DFT (r2SCAN) predicts that nickel(III) phosphate (C2/c, monoclinic) has a density of 4.28 g/cc, an atomization energy per atom of 5.00 eV per atom and an electronic density of states at the Fermi level N(EF) of 0.08 per eV per atom.
DFT (r2SCAN) gives TlOCN (Ima2, orthorhombic) a density of 5.77 g/cc, an energy relative to the most stable decomposition products of 90 meV atom⁻¹ and an atomization energy per atom of 4.86 eV per atom.
r2SCAN+D4 gives (C2H7N)(C2N2S4) (P1, triclinic) a density of 1.47 g/cc and an energy relative to the most stable decomposition products of 294 meV atom⁻¹.
DFT (r2SCAN) gives Rh2Ru3Si5 (P4/mmm, tetragonal) a density of 8.58 g/cc, an energy relative to the most stable decomposition products of 151 meV atom⁻¹, an atomization energy per atom of 5.89 eV per atom and an electronic density of states at the Fermi level N(EF) of 0.43 per eV per atom.
r2SCAN+rVV10 gives GaFeBaO4 (C2, monoclinic) a density of 4.92 g/cc and an atomization energy per atom of 5.40 eV per atom.
r2SCAN+U gives FeVO5P (P-1, triclinic) a density of 3.98 g/cc and an energy relative to the most stable decomposition products of 20 meV atom⁻¹.
DFT (PBE) gives molybdenum borosilicide (T2) a density of 8.65 g/cc, an energy relative to the most stable decomposition products of 2 meV atom⁻¹, an atomization energy per atom of 6.49 eV per atom and an electronic density of states at the Fermi level N(EF) of 0.62 per eV per atom. As measured, Mo5SiB2 (I4/mcm) has a density of 8.8 g/cm³ (T2, tetragonal D8).
DFT (PBE) gives spinel zinc aluminum selenide a density of 4.73 g/cc, an energy relative to the most stable decomposition products of 31 meV atom⁻¹ and an atomization energy per atom of 3.44 eV per atom. In experiments on it, the density is 4.84 g/cm³ (spinel, metastable high-pressure phase, X-ray density).
DFT (PBEsol) gives PbRh2Li (Fm-3m, cubic) a density of 11.51 g/cc and an electronic density of states at the Fermi level N(EF) of 0.35 per eV per atom.
DFT (r2SCAN) predicts that OsZrAs (P-62m, hexagonal) has a density of 11.93 g/cc, an energy relative to the most stable decomposition products of 171 meV atom⁻¹, an atomization energy per atom of 6.28 eV per atom and an electronic density of states at the Fermi level N(EF) of 0.70 per eV per atom.
DFT (r2SCAN) predicts that HgAgRb2F6 (I4/m, tetragonal) has a density of 5.54 g/cc, an energy relative to the most stable decomposition products of 10 meV atom⁻¹ and an atomization energy per atom of 3.12 eV per atom.
DFT (r2SCAN) gives Zn2PdMg2Pr (Amm2, orthorhombic) a density of 5.95 g/cc, an energy relative to the most stable decomposition products of 52 meV atom⁻¹ and an electronic density of states at the Fermi level N(EF) of 0.57 per eV per atom.
DFT (PBE) predicts that K3AlSb2 (Ibam) has a density of 2.77 g/cc, an energy relative to the most stable decomposition products of -23 meV atom⁻¹ and an atomization energy per atom of 2.35 eV per atom.
DFT (r2SCAN) gives vysotskite (palladium sulfide) (P4_2/m, tetragonal) a density of 6.61 g/cc, an energy relative to the most stable decomposition products of -128 meV atom⁻¹ and an atomization energy per atom of 3.99 eV per atom. When PdS (P42/m) is measured, the density is 6.6 g/cm³ (tetragonal, 298.15 K) and the cohesive energy is 3.8 eV per atom.
DFT (r2SCAN) predicts that FeRbN2 (Fd-3m, cubic) has a density of 4.53 g/cc, an energy relative to the most stable decomposition products of 177 meV atom⁻¹, an atomization energy per atom of 3.75 eV per atom and an electronic density of states at the Fermi level N(EF) of 0.49 per eV per atom.
DFT (r2SCAN) gives Rb2SrTe2O6 (P-3, trigonal) a density of 3.76 g/cc, an energy relative to the most stable decomposition products of 28 meV atom⁻¹ and an atomization energy per atom of 4.07 eV per atom.
rev-vdW-DF2 gives SnClF3 (I4mm) a density of 3.50 g/cc and an energy relative to the most stable decomposition products of 8 meV atom⁻¹.
DFT (r2SCAN) predicts that ZnRbSb (P6_3/mmc, hexagonal) has a density of 4.48 g/cc, an energy relative to the most stable decomposition products of -113 meV atom⁻¹ and an atomization energy per atom of 2.10 eV per atom.
DFT (r2SCAN) gives IrLiGe4 (I4/mcm, tetragonal) a density of 8.59 g/cc, an atomization energy per atom of 4.28 eV per atom and an electronic density of states at the Fermi level N(EF) of 0.15 per eV per atom.
DFT (r2SCAN) gives GeB2O3(OH)2 (Cm) a density of 3.19 g/cc, an energy relative to the most stable decomposition products of 96 meV atom⁻¹ and an atomization energy per atom of 5.30 eV per atom.
DFT (r2SCAN) predicts that KBaCo4P4 (Cmmm) has a density of 5.04 g/cc, an energy relative to the most stable decomposition products of -7 meV atom⁻¹, an atomization energy per atom of 4.26 eV per atom and an electronic density of states at the Fermi level N(EF) of 0.43 per eV per atom.
r2SCAN+rVV10 gives BiBaNa (P6_3/mmc, hexagonal) a density of 5.68 g/cc and an atomization energy per atom of 2.90 eV per atom.
PBE+D3(BJ) gives W3VS4Se4 (P3m1, trigonal) a density of 7.872 g/cc, an average nearest-neighbor distance ⟨dNN⟩ of 2.435 angstrom, a length of lattice vector a of 3.215 angstrom, a c lattice constant of 24.66 angstrom and an average nearest-neighbor distance at the 6-coordinate V site of 2.411 angstrom.
DFT (r2SCAN) predicts that tin tungstate (I4_1/a, tetragonal) has a density of 7.05 g/cc, an energy relative to the most stable decomposition products of 79 meV atom⁻¹ and an atomization energy per atom of 5.71 eV per atom.
r2SCAN+rVV10 predicts that calcium telluride (F-43m, cubic) has a density of 3.19 g/cc, an energy relative to the most stable decomposition products of 330 meV atom⁻¹ and an atomization energy per atom of 3.96 eV per atom. Experiment gives CaTe (B1, Fm-3m) a density of 4.33 g/cm³. Experiment gives CaTe (Fm-3m) a cohesive energy of 662 kJ/mol (heats of formation).
r2SCAN+rVV10 predicts that rubidium silanide (R3m, rhombohedral) has a density of 1.94 g/cc, an energy relative to the most stable decomposition products of 79 meV atom⁻¹ and an atomization energy per atom of 2.70 eV per atom.
r2SCAN+rVV10 gives W3Nb2S2 (I4/mmm, tetragonal) a density of 11.50 g/cc, an energy relative to the most stable decomposition products of 178 meV atom⁻¹, an atomization energy per atom of 6.91 eV per atom and an electronic density of states at the Fermi level N(EF) of 0.51 per eV per atom.
DFT (r2SCAN) gives CoNi3B2 (Fmm2) a density of 8.30 g/cc, an energy relative to the most stable decomposition products of 21 meV atom⁻¹, an atomization energy per atom of 5.42 eV per atom and an electronic density of states at the Fermi level N(EF) of 0.49 per eV per atom.
r2SCAN+rVV10 gives rhodium monotelluride (R-3m, rhombohedral) a density of 8.78 g/cc, an atomization energy per atom of 4.33 eV per atom and an electronic density of states at the Fermi level N(EF) of 0.62 per eV per atom.
DFT (PBE) gives bismuth dioxide (C2/c, monoclinic) a density of 8.47 g/cc, an energy relative to the most stable decomposition products of 28 meV atom⁻¹ and an atomization energy per atom of 3.90 eV per atom.
DFT (PBEsol) predicts that InPd2Hf (Fm-3m, cubic) has a density of 12.25 g/cc, an average nearest-neighbor distance ⟨dNN⟩ of 2.814 angstrom, a length of lattice vector a of 6.498 angstrom and an average nearest-neighbor distance at the 8-coordinate In site of 2.814 angstrom. Experiment gives it a = 6.53 Å (L2_1 Heusler, polycrystal, powder XRD).
DFT (r2SCAN) predicts that LuPtP (P-6m2) has a density of 12.22 g/cc, an atomization energy per atom of 5.88 eV per atom and an electronic density of states at the Fermi level N(EF) of 0.324 per eV per atom.